At the r2SCAN+U level, trigonal PuNiBiO₆ (P3̄1c, trigonal) shows an electron effective mass of 3.20 electron masses.